We ran r²SCANh on rhombohedral CdGe16O48Zn15 (No. 146) and found that its volume of the unit cell (hexagonal axes) is 2366 Å³, its number of formula units Z is 3 and its volume per atom is 9.860 Å³.

When monoclinic AgCuS3Si (No. 9) is calculated with r²SCANh, the volume of the unit cell (24 atoms) is 461.5 Å³.

When rhombohedral chromium bromide CrBr3 (No. 148) is calculated with revTPSS (remark: it relaxed far from the starting structure), the volume of the unit cell (hexagonal axes, Z = 6) is 829.2 Å³.

We ran r²SCAN on RbSrNbO4 (P21/m) and found that its volume of the unit cell is 296.0 Å³ and its number of atoms in the cell is 14.

We ran GGA-PBEsol on tetragonal Ta4RhIn intermetallic (No. 97) and found that its volume of the unit cell (12 atoms) is 213.3 Å³ and its volume per atom is 17.78 Å³.

When rhombohedral AsP3 (No. 146) is calculated with HSE, the volume of the unit cell (hexagonal axes, Z = 3) is 242.5 Å³ and the volume per atom is 20.21 Å³.

We ran r²SCAN on tetragonal FeRu intermetallic (No. 123) and found that its volume of the unit cell is 26.08 Å³, its number of formula units Z is 1 and its volume per atom is 13.04 Å³.

We ran r²SCAN+rVV10 on Ca2Sb (I4/mmm) and found that its volume of the unit cell (Z = 4) is 374.2 Å³ and its volume per atom is 31.18 Å³.

When monoclinic copper nickel tungsten sulfide Cu2NiWS6 (No. 4) is calculated with r²SCAN+rVV10, the volume of the unit cell (Z = 4) is 693.2 Å³.

When tetragonal zirconium zinc germanide ZrZn2Ge (No. 123) is calculated with DFT-LDA, the volume of the unit cell (4 atoms) is 62.00 Å³ and the volume per atom is 15.50 Å³.

When rhombohedral Hf4V3Fe3W2 intermetallic (No. 166) is calculated with MACE-MPA-0 (machine-learned potential), the volume of the unit cell (hexagonal axes, 72 atoms) is 1160 Å³.

When monoclinic C10H10F6IN2P (No. 12) is calculated with PET-MAD-S 1.6+D3(BJ) (machine-learned potential), the volume of the unit cell (Z = 2) is 718.5 Å³.

We ran DFT-LDA on rhombohedral AsBaISr (No. 160) and found that its volume of the unit cell (hexagonal axes, Z = 3) is 431.4 Å³ and its volume per atom is 35.95 Å³.

When orthorhombic N2OSrU (No. 62) is calculated with r²SCAN, the volume of the unit cell is 307.2 Å³ and the number of atoms in the cell is 20.

When Rb2LiScCl6 (Fm-3m) is calculated with r²SCAN+rVV10, the volume of the unit cell (40 atoms) is 1003 Å³.

When tetragonal lead mercury selenide PbHg3Se4 (No. 121) is calculated with HSE, the volume of the unit cell is 512.0 Å³ and the number of formula units Z is 2.